Calculated properties

Within r2SCAN with hybrid band edges, amorphous Al2Be2O5 on top of 4H-SiC (remark: a learned potential made the glass; this method failed a lab check: barrier for electrons) is found to have a conduction band offset of Al2Be2O5 with respect to 4H-SiC of 1.451 eV.
Within r²SCAN, MgBiO3 in No. 148 is found to have an energy above the hull (EAH) of 99 meV atom⁻¹, an atomisation energy per atom of 4.26 eV per atom, a ρ of 6.94 g cm⁻³ and a formation energy per atom including spin-orbit coupling of -1.655 eV per atom.
Au6LaBa2 in No. 191 was studied in r²SCAN, where its Ba 5d partial density of states at the Fermi level per eV per Ba atom equals 0.63, its La 5d partial density of states at the Fermi level per eV per La atom equals 1.46, its La 4f partial density of states at the Fermi level per eV per La atom equals 0.21 and its Au 5d partial density of states at the Fermi level per eV per Au atom equals 0.055.
A neutral O vacancy defect (VO) in kilchoanite (Ca3Si2O7) (8c site (0.04, 0.68, 0.67), under O-rich conditions) was studied in r²SCAN, where its unrelaxed formation energy E_f equals 6.16 eV and its change in total magnetization equals 0.0 μ_B.
xenotime-type EuAsO4 was studied in r²SCAN, where its log-log slope of magnetic moment versus volume equals 0.20 and its bulk modulus (K) equals 119 GPa.
A neutral Ge vacancy defect (VGe) in high-temperature BaGeO3 (Ge-rich limit) was studied in r²SCAN, where its change in total magnetization equals 0.0 μ_B.
Within r2SCAN+U, CeB2O4F in Pbca is found to have a Ce 5d orbital occupancy per atom of 1.0, a barycentre of the filled part of the Ce 5d band referenced to the valence band edge E_v of -5.64 eV, a Ce 4f orbital occupancy per atom of 1.2, a barycentre of the filled part of the Ce 4f band referenced to the valence band edge E_v of -0.27 eV, a B 2p orbital occupancy per atom of 1.1 and a barycentre of the filled part of the B 2p band referenced to the valence band edge E_v of -7.58 eV.
Cs3BiAs2O8 in No. 164 was studied in r²SCAN, where its in-plane electron effective mass m*_ab equals 0.34 m_0 and its c-axis electron effective mass equals 2.6 m_0.
Within HSE12+SOC, PtCdIn in P4/nmm is found to have a theoretical E_gap of 0.00 eV.
perovskite ZnKF3 was studied in r²SCAN, where its theoretical E_gap equals 4.64 eV.
Within r²SCAN, Ta2Ti4Si3C3 in No. 15 is found to have a N(E_F) including spin-orbit coupling of 0.35 per eV per atom and a SOC-corrected cohesive energy of 6.66 eV per atom.
La3NOS2 in No. 12 (shear strain of +0.75% between the [100] and [010] directions) was studied in GGA-PBEsol, where its lowest zone-center optical phonon frequency (negative if imaginary) equals 62.80 cm⁻¹, its relative permittivity ε_r (electronic contribution, averaged over directions) equals 6.352 and its long-wavelength index of refraction (isotropic average) equals 2.520.
Within r²SCAN, SnAu3Ba in No. 129 is found to have a hyperbolic bandwidth of 0.00 eV and an average imaginary part of the interband relative permittivity (800–2500 nm) of 23.
Within HSE, free carriers (electrons) in AgTbSe2 in No. 109 is found to have a thermoelectric power at 900 K and a carrier density of 1e+18 cm⁻³ of -496 uV/K, a thermoelectric power at 900 K and a carrier density of 1e+19 cm⁻³ of -307 uV/K, a thermoelectric power at 900 K and a carrier density of 1e+20 cm⁻³ of -182 uV/K and a thermoelectric power at 900 K and a carrier density of 1e+21 cm⁻³ of -133 uV/K.
Zn4ScY3 in No. 166 was studied in r²SCAN, where its Y 4d orbital occupancy per atom equals 2.6, its DOS-weighted average of E − E_F over occupied Y 4d states equals -1.78 eV, its Sc 3d orbital occupancy per atom equals 1.9, its DOS-weighted average of E − E_F over occupied Sc 3d states equals -1.42 eV, its Zn 3d orbital occupancy per atom equals 9.9 and its DOS-weighted average of E − E_F over occupied Zn 3d states equals -7.21 eV.
Within r2SCAN with HSE06 band edges, an O self-interstitial (O(i)) in Ta2Li8O9 in No. 2 is found to have a (-1/-2) charge transition level above the VBM of 2.56 eV and a (-1/-2) charge transition level below the CBM of 3.00 eV.